Simulation summary

formula, space group, case, theory, result
Hf2Te3, R-3, "neutral Hf vacancy (7-fold site), 30-atom cell", DFT-r2SCAN, density of states within about 0.4 eV of the Fermi level 0.381 states/eV per atom
Co1 Nb3, "Pm-3n, #223", -, DFT-HSE06, density of states within about 0.4 eV of the Fermi level 0.604 states/eV per atom
ordered ZrTe0.5Se0.5, "P2_1/m, #11", -, DFT-r2SCAN, density of states within about 0.4 eV of the Fermi level 0.509 states/eV per atom; energy relative to the Pmc21 order -5.532 meV/atom
Pt3 Se5 Te3 Zr1, "P3m1, #156", -, DFT-HSE06, density of states within about 0.4 eV of the Fermi level 0.253 states/eV per atom